When Mg3Pd2Ga2 in R-3m is calculated with r2SCAN, the enthalpy of formation is -0.54 eV atom⁻¹.
We ran HSE06 on monoclinic KLiMg3O4 in Cm and found that its enthalpy of formation is -2.35 eV atom⁻¹.
We ran r2SCAN+U on trigonal BaNpTcO6 in P312 and found that its enthalpy of formation is -2.69 eV atom⁻¹.
When monoclinic K3LiNp2Se6 in C2/m is calculated with r2SCAN+rVV10, the enthalpy of formation is -1.61 eV atom⁻¹.
We ran r2SCAN+rVV10 on monoclinic C12H12N2O2S2 in P21/c and found that its enthalpy of formation is -0.03 eV atom⁻¹.
When trigonal CaScCu2Ge2 in P-3m1 is calculated with LDA, the enthalpy of formation is -0.61 eV atom⁻¹.
We ran r2SCAN+U on tetragonal Ca3Ni2V3O12 in I-42d and found that its enthalpy of formation is -2.61 eV atom⁻¹.
We ran r2SCAN+D4 on monoclinic ZnSiO2(OH)2 in P2/c and found that its enthalpy of formation is -1.90 eV atom⁻¹.
We ran r2SCAN on tetragonal Al2CrS4 in I-4 and found that its enthalpy of formation is -1.09 eV atom⁻¹.
We ran rSCAN on orthorhombic ScGa2AlN4 in Amm2 (remark: doubtful: it includes the strain energy of another functional's geometry) and found that its enthalpy of formation is -1.10 eV atom⁻¹.
We ran r2SCAN on orthorhombic Sc4SeS3 in Cmmm and found that its enthalpy of formation is -2.04 eV atom⁻¹.
We ran PBEsol on tetragonal Sr2Pt3ZnGe4 in P-4m2 and found that its enthalpy of formation is -0.73 eV atom⁻¹.